DFT results

Q: What does DFT-r2SCAN give for the erbium cobalt germanide ErCoGe2 (Cmcm, #63)?
A: The energy above the ground-state hull is 25 meV atom⁻¹, the Fermi-level density of states is 0.41 per eV per atom, the γ_bare is 3.84 mJ/(mol K²) and the crystallographic density Dx is 8.99 g/cc.

Q: What does r2SCAN+rVV10 give for LiTl3Sb2Se6 (C2/m, #12)?
A: The energy above the ground-state hull is 26 meV atom⁻¹, the crystal binding energy relative to isolated atoms is 3.01 eV per atom, the Fermi-level density of states is 0.39 per eV per atom, the γ_bare is 10.9 mJ/(mol K²), the crystallographic density Dx is 7.16 g/cc and the E_form (SOC) is -0.443 eV per atom.

Q: What does PBEsol+DMFT give for PdAgCuO4 (Imma) (-1% biaxial strain in the (001) plane)?
A: The electronic specific-heat coefficient γ is 17.164 mJ/(mol K²).

Q: What does DFT-r2SCAN give for Zr3TiN4 (R-3m)?
A: The isochoric heat capacity CV at T = 50 K is 16.0 J/(mol K), the isochoric heat capacity CV at T = 100 K is 60.8 J/(mol K), the isochoric heat capacity CV at T = 200 K is 124.0 J/(mol K), the isochoric heat capacity CV at T = 298 K is 156.8 J/(mol K), the isochoric heat capacity CV at T = 600 K is 187.2 J/(mol K) and the isochoric heat capacity CV at T = 1000 K is 195.2 J/(mol K).